First-principles data

* LiAgRhF5 (C2/c): r²SCAN lithium electric field gradient (Vzz) 0.055 ×10²¹ V/m², asymmetry parameter of the electric field gradient at Li 0.66, unsigned quadrupole coupling constant (QCC) of Li 0.053 MHz, highest Li NQR frequency 0.028 MHz, silver electric field gradient (Vzz) 8.42 ×10²¹ V/m², asymmetry parameter of the electric field gradient at Ag 0.48
* triclinic ZnInGaTeS3 (P1, #1), holes in the valence band: HSE06 + spin-orbit coupling peak relaxation-time-normalized power factor at 300 K 16 ×10¹⁰ W/(m K² s), peak relaxation-time-normalized power factor at 600 K 33 ×10¹⁰ W/(m K² s), peak relaxation-time-normalized power factor at 900 K 42 ×10¹⁰ W/(m K² s)
* rhombohedral Lu6TaO12 (R-3, #148), -1% biaxial strain parallel to (0001): GGA-PBEsol cell volume per atom 12.5 Å³/atom
* tetragonal Cu2MgSnSe4 (I-4, #82), holes in the valence band: r2SCAN + spin-orbit coupling (remark: The undoped crystal's own electrons and holes change the coefficient by 10 μV/K or more up to 10¹⁸ per cm³ at 300 K, up to 10¹⁹ at 600 K and up to 10²⁰ at 900 K, and the second set's often at heavier doping and lower temperature too. Those values, of which some even have their sign reversed, hang on the gap, and on giving electrons and holes the same relaxation time. r2SCAN usually makes a gap too narrow. HSE06 gives these bands a gap of 0.93 eV) peak relaxation-time-normalized power factor at 300 K 16 ×10¹⁰ W/(m K² s), peak relaxation-time-normalized power factor at 600 K 44 ×10¹⁰ W/(m K² s), peak relaxation-time-normalized power factor at 900 K 64 ×10¹⁰ W/(m K² s)
* orthorhombic Ca2YPt (Amm2, #38): r²SCAN elastic constant C11 83.5 GPa, elastic constant C12 37.4 GPa, elastic constant C13 20.2 GPa, elastic constant C22 66.0 GPa, elastic constant C23 22.6 GPa, elastic constant C33 39.7 GPa
* triclinic Zr3MoC2N2 (P1, #1), neutral V_C (next to 1 Mo and 5 Zr), 32-atom simulation cell: r²SCAN electronic density of states near the Fermi level (within about 0.4 eV) 0.352 states/eV per atom
* MgRh2Ga2 (P4/mbm): r²SCAN colour parameter L* 78, CIE a* -2, colour coordinate b* 4, C* value in CIELAB color space 5
* MnP-type PtGe, +1.5% biaxial strain parallel to (100): GGA-PBEsol lowest Γ-point phonon frequency excluding acoustic modes (imaginary reported as negative) 43.89 1/cm
* rhombohedral BaCaMg17 (R3m, #160): r²SCAN ΔHf -0.04 eV/atom
* In2GaAlSe4 (C2): r²SCAN lowest Γ-point phonon frequency excluding acoustic modes (imaginary reported as negative) 23.10 1/cm, ε∞ (isotropic average) 8.514, long-wavelength refractive index n∞ averaged over polarisation directions 2.918
* ErSc3In2N6 (P3m1): PET-OMat-S (machine-learned potential) (remark: without LO-TO splitting) highest Γ-point phonon frequency 608 1/cm
* monoclinic MnAl2Se2S2 (C2, #5): r²SCAN elastic constant C44 34.2 GPa, elastic constant C55 16.2 GPa, elastic constant C66 33.9 GPa, elastic constant C15 -2.5 GPa, elastic constant C25 -0.4 GPa, elastic constant C35 2.1 GPa